| Formula | Symmetry | Method | Remark | Result |
|---|---|---|---|---|
| MgZnO2 | I41/amd | DFT-PBE | - | conventional cell volume 158.4 Å³; number of atoms in the cell 16; volume per atom 9.899 Å³ |
| NbCoAl2 | #123 | PET-OMat-S (machine-learned potential) | - | cell volume (4 atoms) 58.37 Å³ |
| La2Au3Sb | #25 | MACE-MPA-0 (machine-learned potential) | - | volume of the unit cell 154.7 Å³; number of formula units Z 1 |
| cristobalite-like GeSe2 | #122 | r2SCAN+rVV10 | - | unit-cell volume 323.5 Å³; number of formula units Z 4 |
| Ni2STe | #160 | PBE+D3(BJ) | - | volume of the conventional unit cell (hexagonal axes, 12 atoms) 198.9 Å³ |
| Cu4ScInAl2S4Se4 | #5 | PET-OMat-S (machine-learned potential) | - | cell volume V 694.0 Å³; number of formula units Z 2 |
| LaYAsS | R3m | r2SCAN+rVV10 | - | unit cell volume (hexagonal axes) 299.3 Å³; number of atoms in the cell 12; volume per atom 24.94 Å³ |
| MoVS4 | #10 | BEEF-vdW | doubtful: it relaxed to a cell whose proportions differ from the given one's by over 8% | unit cell volume 114.4 Å³; number of atoms in the cell 6 |
| In4P3As | R3m | PET-OMAD-S (machine-learned potential) | - | unit cell volume (hexagonal axes, 24 atoms) 626.2 Å³; volume per atom 26.09 Å³ |
| Fe2VSn | #225 | r2SCAN0 | - | conventional cell volume (16 atoms) 244.0 Å³ |
| Al(NO3)3·6H2O | C2/c | DFT-HSE06 | - | cell volume (Z = 4) 1229 Å³; volume per atom 9.910 Å³ |
| TlGaSe2 | I4/mcm | r2SCAN+rVV10 | - | volume of the unit cell 413.4 Å³; number of atoms in the cell 16; volume per atom 25.84 Å³ |
| InGaAlSb3 | #9 | DFT-PBEsol | - | volume of the unit cell 736.4 Å³; number of formula units Z 4 |
| Pt2CuSi | #123 | MACE-MPA-0 (machine-learned potential) | - | cell volume V 55.60 Å³; number of formula units Z 1 |
| YScNi4Ga2 | #187 | DFT-r2SCAN | - | conventional cell volume 122.0 Å³; number of atoms in the cell 8 |
| Er3NiSn2 | Pnma | r2SCAN+rVV10 | - | volume of the conventional unit cell (Z = 4) 581.5 Å³ |
| InGaSSe | #10 | DFT-PBEsol | - | volume of the conventional unit cell 187.1 Å³; number of formula units Z 2 |
| Cs6NiCdO2 | #187 | DFT-PBE | - | unit-cell volume 445.9 Å³; number of atoms in the cell 10 |
| Ca2Al3 | Fdd2 | vdW-DF3-opt2 | - | unit cell volume (Z = 8) 963.0 Å³ |
| KSnAs | #186 | PET-OMAD-S (machine-learned potential) | - | unit cell volume (Z = 2) 184.6 Å³ |
| LiAlS2 | #122 | DFT-r2SCAN | - | cell volume (Z = 4) 316.8 Å³; volume per atom 19.80 Å³ |
| CoNi6Ge | Fm-3m | DFT-r2SCAN | - | cell volume (32 atoms) 347.5 Å³; volume per atom 10.86 Å³ |
| KLuF4 | #63 | DFT-r2SCAN | - | unit cell volume (Z = 4) 441.6 Å³; volume per atom 18.40 Å³ |
| SrC2 | C2/m | DFT (LDA) | - | cell volume V (12 atoms) 217.4 Å³; volume per atom 18.12 Å³ |
| NaSnTeI | #25 | r2SCAN+rVV10 | - | unit-cell volume (20 atoms) 651.2 Å³ |
| Li6TaNb4VCo6Al6 | #1 | r2SCAN+rVV10 | - | unit cell volume (24 atoms) 314.3 Å³; volume per atom 13.10 Å³ |
| CaZn2S3 | #12 | DFT-HSE06 | - | unit-cell volume 446.1 Å³; number of atoms in the cell 24; volume per atom 18.59 Å³ |
| LiAl2O3F | R-3m | DFT-r2SCAN | - | volume of the unit cell (hexagonal axes, Z = 6) 386.8 Å³ |
| SrLaCrTcO6 | #4 | DFT-HSE06 | - | conventional cell volume 239.4 Å³; number of atoms in the cell 20; volume per atom 11.97 Å³ |
| CaPo | P63/mmc | DFT-HSE06 | - | cell volume V (8 atoms) 281.0 Å³; volume per atom 35.12 Å³ |
| Sc2SeS | #160 | DFT-r2SCAN | - | conventional cell volume (hexagonal axes) 228.1 Å³; number of atoms in the cell 12 |
| Ca2BN2Cl | #166 | PET-OMAD-S (machine-learned potential) | - | conventional cell volume (hexagonal axes) 308.8 Å³; number of atoms in the cell 18 |